Computed values

Formula  Symmetry  Theory  Result
LaThN2  R-3m  r²SCAN  absolute reflectance anisotropy between polarizations at 633 nm 3 points
Ba7Sn4Sb3O21  R-3m  r2SCAN+rVV10  absolute reflectance anisotropy between polarizations at 633 nm 4 points; mean imaginary relative permittivity ε″ due to interband transitions in the 800–2500 nm range 3.0; volume-normalized absorption cross-section of a small spherical particle in water, averaged over λ = 700–1350 nm 35.7 μm² per μm³; volume-normalized absorption cross-section of a small spherical particle in water, averaged over λ = 400–700 nm 4.4 μm² per μm³
Sr3La4C14  Immm  r²SCAN  absolute reflectance anisotropy between polarizations at 633 nm 33 points; mean imaginary relative permittivity ε″ due to interband transitions in the 800–2500 nm range 2.3; volume-normalized absorption cross-section of a small spherical particle in water, averaged over λ = 700–1350 nm 43.1 μm² per μm³; volume-normalized absorption cross-section of a small spherical particle in water, averaged over λ = 400–700 nm 15.6 μm² per μm³
La4GeTe3  Cmmm  r²SCAN  absolute reflectance anisotropy between polarizations at 633 nm 3 points; mean imaginary relative permittivity ε″ due to interband transitions in the 800–2500 nm range 4.8; volume-normalized absorption cross-section of a small spherical particle in water, averaged over λ = 700–1350 nm 13.6 μm² per μm³; volume-normalized absorption cross-section of a small spherical particle in water, averaged over λ = 400–700 nm 14.2 μm² per μm³